Crystal & Space group & Theory & Result \\
\hline
La2NiO4 & P42/ncm & r2SCAN+U, with HSE06's ε∞ & max. Gamma-point phonon frequency (incl. LO/TO splitting) 687 cm-1; largest principal refractive index 2.19 \\
In$_{2}$VO$_{5}$ & Pnma & r2SCAN+U, with HSE06's ε∞ & max. Gamma-point phonon frequency (incl. LO/TO splitting) 840 cm-1 \\